{"formula": "LaMoO4 (0 1 0)", "sg": "No. 15", "case": "top layer 2 O, then La, from the bulk band edges", "xc": "HSE06", "surface ionization energy [eV]": 5.20}
{"formula": "BaGeSi3O9", "sg": "P-6c2", "case": "electrons", "xc": "HSE06+SOC", "Seebeck coefficient at 300 K (doping 1e+18 per cm³) [μV/K]": -414, "Seebeck coefficient at 300 K (doping 1e+19 per cm³) [μV/K]": -222, "Seebeck coefficient at 300 K (doping 1e+20 per cm³) [μV/K]": -71}